First-principles data

Within DFT-PBEsol, zircon (ZrSiO4) (P = 5 GPa) is found to have a lowest optical phonon frequency at Γ (imaginary shown as negative) of 106.7 1/cm, a coefficient of linear expansion at 300 K averaged over the three principal axes of 2.028 ppm/°C, a mean Gruneisen parameter ⟨γ⟩ (300 K) of 0.573, an isobaric heat capacity at 300 K of 99.72 J/(mol K) and an entropy at 298.15 K of 84.96 J/(mol K). When ZrSiO4 (zircon, I41/amd) at ambient pressure is measured, the linear thermal expansion coefficient is 4.2 10⁻⁶/K (293 to 1273 K), the Grüneisen parameter is 0.89 (from thermal expansion, bulk modulus and specific heat, from elastic constants), the heat capacity is 98.4 J/(mol K) (298 K) and the standard entropy is 84.03 J/(mol K) (298 K). AlCu (R-3m, rhombohedral) was studied in PET-OMAD-S (machine-learned potential), where its lowest optical phonon frequency at Γ (imaginary shown as negative) equals 76.69 1/cm, its coefficient of linear expansion at 300 K averaged over the three principal axes equals 16.32 ppm/°C, its mean Gruneisen parameter ⟨γ⟩ (300 K) equals 1.855, its isobaric heat capacity at 300 K equals 47.22 J/(mol K) and its entropy at 298.15 K equals 60.60 J/(mol K). Measurements on AlCu (C2/m) find a linear thermal expansion coefficient of 11.9 10⁻⁶/K and a heat capacity of 48.2 J/(mol K) (298 K). GaAl2P3 (I-4m2) was studied in DFT-PBEsol, where its lowest optical phonon frequency at Γ (imaginary shown as negative) equals 107.1 1/cm, its coefficient of linear expansion at 300 K averaged over the three principal axes equals 3.537 ppm/°C, its mean Gruneisen parameter ⟨γ⟩ (300 K) equals 0.532, its isobaric heat capacity at 300 K equals 126.42 J/(mol K) and its entropy at 298.15 K equals 137.82 J/(mol K). Ga3NAs2 (I-4m2, tetragonal) was studied in PET-OMAD-S (machine-learned potential), where its lowest optical phonon frequency at Γ (imaginary shown as negative) equals 65.96 1/cm, its coefficient of linear expansion at 300 K averaged over the three principal axes equals 8.754 ppm/°C, its mean Gruneisen parameter ⟨γ⟩ (300 K) equals 1.151, its isobaric heat capacity at 300 K equals 135.12 J/(mol K) and its entropy at 298.15 K equals 174.36 J/(mol K).